Computed values

| formula | space group | functional | mean current spin polarization ⟨P⟩ (e-ph scattering only) [%] | maximum current spin polarization in any direction (electron–phonon scattering only) [%] | magnitude of the mean phonon-limited current spin polarization [%] | phonon-limited resistivity along the most conductive direction at 300 K [μΩ-cm] |
|---|---|---|---|---|---|---|
| Mn<sub>2</sub>Co<sub>4</sub>GeSi | R-3m | DFT-PBEsol | 100 | 100 | 100 | 11.16 |
| TiMn2Ga5 | I4/mmm | DFT-PBEsol | -30 | 43 | 30 | 24.56 |